Computed values

| crystal | symmetry | theory | result |
|---|---|---|---|
| Hf5Ru4Co | P4/mmm, tetragonal | PBEsol | unit cell volume (Z = 1) 162.4 Å³ |
| 3R-NbS2 | R3m | LDA | volume of the conventional unit cell (hexagonal axes) 162.1 Å³; number of formula units Z 3; volume per atom 18.01 Å³ |